Calculated properties

We ran DFT (PBEsol) on monoclinic Ag2MgGeSeTe3 (Cm, monoclinic) and found that its conventional cell volume is 472.8 Å³, its number of atoms in the cell is 16 and its volume per atom is 29.55 Å³.
When monoclinic Ge2STe (Pm, monoclinic) is calculated with WC, the conventional cell volume (4 atoms) is 98.49 Å³.
When In4Al4PAs7 (R3m) is calculated with DFT (PBEsol), the conventional cell volume (hexagonal axes) is 1203 Å³, the number of formula units Z is 3 and the volume per atom is 25.06 Å³.
When tetragonal Nb7Ge (I4/mmm, tetragonal) is calculated with DFT (PBEsol), the conventional cell volume is 274.7 Å³, the number of formula units Z is 2 and the volume per atom is 17.17 Å³.
We ran PET-MAD-S 1.6 (machine-learned potential) on tetragonal Ti2AgCu (P4mm, tetragonal) and found that its conventional cell volume (4 atoms) is 62.35 Å³.
When tetragonal Si13C (I-4m2, tetragonal) is calculated with DFT (r2SCAN), the conventional cell volume (Z = 2) is 519.9 Å³ and the volume per atom is 18.57 Å³.
We ran SG4 on Ir3AgCu4 (Pmm2) and found that its conventional cell volume is 105.9 Å³ and its number of atoms in the cell is 8.
When tetragonal CaH2 (P4/nmm, tetragonal) is calculated with DFT (LDA), the conventional cell volume is 67.31 Å³ and the number of atoms in the cell is 6.
When tetragonal Ni12ZnIn3 (P4/mmm, tetragonal) is calculated with DFT (r2SCAN), the conventional cell volume (16 atoms) is 196.0 Å³.
When BiScWO6 (P-31c) is calculated with DFT (r2SCAN), the conventional cell volume (Z = 2) is 239.2 Å³.
We ran rigid-ion Morse (force field) on orthorhombic BaTiO3 (Amm2, orthorhombic) (remark: doubtful) and found that its conventional cell volume (Z = 2) is 128.3 Å³.
When triclinic Cd2Hg4Se3S3 (P1, triclinic) is calculated with MACE-MPA-0+D3(BJ) (machine-learned potential), the conventional cell volume is 330.7 Å³ and the number of formula units Z is 1.
When rhombohedral CoNiO3 (R-3, rhombohedral) is calculated with hybrid DFT (HSE06), the conventional cell volume (hexagonal axes, Z = 6) is 262.5 Å³.
When Ta6VW (Cmmm) is calculated with DFT (r2SCAN), the conventional cell volume is 277.0 Å³, the number of atoms in the cell is 16 and the volume per atom is 17.31 Å³.
We ran DFT (LDA) on rhombohedral HgZnSTe (R3m, rhombohedral) and found that its conventional cell volume (hexagonal axes) is 308.9 Å³ and its number of formula units Z is 3.
When orthorhombic MgHg3S3Te (Pmn21, orthorhombic) is calculated with r2SCAN+SOC, the conventional cell volume is 434.0 Å³ and the number of atoms in the cell is 16.
When CrB-type ScSi (Cmcm) is calculated with B3LYP, the conventional cell volume is 147.2 Å³ and the number of atoms in the cell is 8.
When trigonal In4P3As (P3m1, trigonal) is calculated with r2SCAN+D3(BJ)-ATM, the conventional cell volume is 209.0 Å³ and the number of formula units Z is 1.
When rhombohedral Nd2InTe (R-3m, rhombohedral) is calculated with r2SCAN+rVV10, the conventional cell volume (hexagonal axes, 12 atoms) is 385.7 Å³.
When monoclinic Ga6P5Sb (Cm, monoclinic) is calculated with MACE-MPA-0 (machine-learned potential), the conventional cell volume (Z = 2) is 526.6 Å³.
When monoclinic Sr2UNpO6 (P21/c, monoclinic) is calculated with r2SCAN+U, the conventional cell volume (20 atoms) is 320.0 Å³.
We ran MACE-MPA-0 (machine-learned potential) on cubic BaHfPb2O6 (F-43m, cubic) and found that its conventional cell volume is 610.2 Å³ and its number of atoms in the cell is 40.
When monoclinic V8CrW3 (C2/m, monoclinic) is calculated with DFT (PBEsol), the conventional cell volume is 324.2 Å³ and the number of atoms in the cell is 24.
We ran r2SCAN+D4 on rhombohedral HfCl (R-3m, rhombohedral) and found that its conventional cell volume (hexagonal axes, 12 atoms) is 265.1 Å³.